Q: What does r2SCAN with HSE06 band edges give for Na₃SbO₃ (No. 217) (remark: only lower bounds)?
A: The Fermi-level limit for hole doping measured upward from the top of the valence band is 0.30 eV and the n-type Fermi-level limit below the conduction band edge is 0.35 eV.